Calculated properties

With DFT (PBEsol), we obtain for hexagonal GeOsSc (space group P6̄2m) a net magnetic moment of 0.00 μB/formula unit.

With r2SCAN meta-GGA, we obtain for triclinic Ca₂F₃PSn (space group P1) a net magnetic moment of 0.00 μB/formula unit.

With r2SCAN meta-GGA, we obtain for monoclinic H₆MnNa₂Rb (space group P2₁/c) a net magnetic moment of 0.00 μB/formula unit.

Calculations on rhombohedral K₂O₈Se₂Sn (space group R3̄m) with r2SCAN meta-GGA yield a net magnetic moment of 0.00 μB/formula unit.